First-principles data

Pd4AuB [C2/c] by DFT-r2SCAN → Pd 4d PDOS per atom integrated over occupied states 9.3, occupied Pd 4d band centre relative to E_F -2.88 eV, Au 5d PDOS per atom integrated over occupied states 9.7, occupied Au 5d band centre relative to E_F -3.97 eV, B 2p PDOS per atom integrated over occupied states 2.2, occupied B 2p band centre relative to E_F -5.00 eV
Sc5MnCo6 [Immm] by DFT-r2SCAN → Sc 3d PDOS per atom integrated over occupied states 2.0, occupied Sc 3d band centre relative to E_F -1.68 eV, Mn 3d PDOS per atom integrated over occupied states 5.7, occupied Mn 3d band centre relative to E_F -2.15 eV, Co 3d PDOS per atom integrated over occupied states 7.9, occupied Co 3d band centre relative to E_F -1.48 eV
Sc2Cr4Al3C3 [C2/c] by DFT-r2SCAN → Sc 3d PDOS per atom integrated over occupied states 1.8, occupied Sc 3d band centre relative to E_F -2.49 eV, Cr 3d PDOS per atom integrated over occupied states 5.1, occupied Cr 3d band centre relative to E_F -2.43 eV, Al 3p PDOS per atom integrated over occupied states 2.4, occupied Al 3p band centre relative to E_F -3.31 eV
HfAuZn2 [P4/mmm] by DFT-r2SCAN → Hf 5d PDOS per atom integrated over occupied states 3.7, occupied Hf 5d band centre relative to E_F -2.32 eV, Au 5d PDOS per atom integrated over occupied states 9.6, occupied Au 5d band centre relative to E_F -5.24 eV, Zn 3d PDOS per atom integrated over occupied states 10, occupied Zn 3d band centre relative to E_F -7.30 eV
NH4(HF)4F [I41/a] by r2SCAN+rVV10 → N 2p PDOS per atom integrated over occupied states 4.2, normalized first moment of the occupied N 2p projected density of states about the VBM -4.09 eV, H 1s PDOS per atom integrated over occupied states 0.3, normalized first moment of the occupied H 1s projected density of states about the VBM -4.36 eV, F 2p PDOS per atom integrated over occupied states 5.6, normalized first moment of the occupied F 2p projected density of states about the VBM -1.10 eV
Sr2GdCu2GaO7 [Ima2] by r2SCAN+U → Gd 5d PDOS per atom integrated over occupied states 1.2, normalized first moment of the occupied Gd 5d projected density of states about the VBM -3.33 eV, Gd 4f PDOS per atom integrated over occupied states 7.1, normalized first moment of the occupied Gd 4f projected density of states about the VBM -2.98 eV, Cu 3d PDOS per atom integrated over occupied states 9.2, normalized first moment of the occupied Cu 3d projected density of states about the VBM -3.74 eV
Ta3V3C [Fd-3m] by DFT-r2SCAN → Ta 5d PDOS per atom integrated over occupied states 3.9, occupied Ta 5d band centre relative to E_F -2.40 eV, V 3d PDOS per atom integrated over occupied states 4.0, occupied V 3d band centre relative to E_F -1.51 eV, C 2p PDOS per atom integrated over occupied states 3.3, occupied C 2p band centre relative to E_F -4.41 eV
Ac2NI2Cl [Ibam] by r2SCAN+rVV10 → Ac 6d PDOS per atom integrated over occupied states 1.5, normalized first moment of the occupied Ac 6d projected density of states about the VBM -2.31 eV, Ac 5f PDOS per atom integrated over occupied states 0.5, normalized first moment of the occupied Ac 5f projected density of states about the VBM -2.05 eV, N 2p PDOS per atom integrated over occupied states 3.8, normalized first moment of the occupied N 2p projected density of states about the VBM -0.53 eV
Zr3Pd4Ge4 [Immm] by DFT-r2SCAN → Zr 4d PDOS per atom integrated over occupied states 3.0, occupied Zr 4d band centre relative to E_F -2.50 eV, Pd 4d PDOS per atom integrated over occupied states 9.2, occupied Pd 4d band centre relative to E_F -4.02 eV, Ge 4s PDOS per atom integrated over occupied states 1.3, occupied Ge 4s band centre relative to E_F -9.58 eV
Rh5ZnAl4 [P4/mmm] by DFT-r2SCAN → Rh 4d PDOS per atom integrated over occupied states 8.5, occupied Rh 4d band centre relative to E_F -3.13 eV, Zn 3d PDOS per atom integrated over occupied states 10, occupied Zn 3d band centre relative to E_F -7.17 eV, Al 3p PDOS per atom integrated over occupied states 2.1, occupied Al 3p band centre relative to E_F -4.57 eV
SrIr4Sn6 [I-42m] by DFT-r2SCAN → Ir 5d PDOS per atom integrated over occupied states 8.2, occupied Ir 5d band centre relative to E_F -3.27 eV, Sn 5s PDOS per atom integrated over occupied states 1.5, occupied Sn 5s band centre relative to E_F -8.13 eV, Sn 5p PDOS per atom integrated over occupied states 2.6, occupied Sn 5p band centre relative to E_F -3.82 eV
Nb2RhGa [Pmmm] by DFT-r2SCAN → Nb 4d PDOS per atom integrated over occupied states 4.2, occupied Nb 4d band centre relative to E_F -2.41 eV, Rh 4d PDOS per atom integrated over occupied states 8.2, occupied Rh 4d band centre relative to E_F -3.13 eV, Ga 4s PDOS per atom integrated over occupied states 1.0, occupied Ga 4s band centre relative to E_F -7.37 eV
SrPdZn [P-6m2] by DFT-r2SCAN → Pd 4d PDOS per atom integrated over occupied states 9.7, occupied Pd 4d band centre relative to E_F -2.95 eV, Zn 3d PDOS per atom integrated over occupied states 10, occupied Zn 3d band centre relative to E_F -7.45 eV
SmPt4In [F-43m] by DFT-r2SCAN → In 5p PDOS per atom integrated over occupied states 1.8, occupied In 5p band centre relative to E_F -4.18 eV
SrMgF4 (strontium magnesium fluoride) [Cmcm] by DFT-r2SCAN → F 2p PDOS per atom integrated over occupied states 5.8, normalized first moment of the occupied F 2p projected density of states about the VBM -1.32 eV
Y3RhZn8 [R3m] by DFT-r2SCAN → Y 4d PDOS per atom integrated over occupied states 2.7, occupied Y 4d band centre relative to E_F -2.10 eV, Rh 4d PDOS per atom integrated over occupied states 8.6, occupied Rh 4d band centre relative to E_F -2.06 eV, Zn 3d PDOS per atom integrated over occupied states 10, occupied Zn 3d band centre relative to E_F -7.52 eV